With DFT (r2SCAN), we obtain for orthorhombic Li$_2$Ga in Cmcm, no. 63 a calculated density of 3.03 g/cm³, an energy relative to competing phases of -10 meV per atom, a cohesive energy of the solid of 2.32 eV/atom and a D(E$_F$) of 0.21 per eV per atom.
With DFT (r2SCAN), we obtain for CuAu-I AlGaAs$_2$ an average volume per atom of 22.9 Å^3/atom.
With DD-r²SCANH with spin-orbit coupling, we obtain for monoclinic NaSbS$_2$ in C2/c, no. 15 an offset of the lowest direct gap above the band gap computed with DD-r²SCANH of 0.00 eV.
With hybrid DFT (HSE06), we obtain for monoclinic NbSe$_2$Cl$_2$ in C2/m, no. 12 a theoretical band gap of 2.06 eV.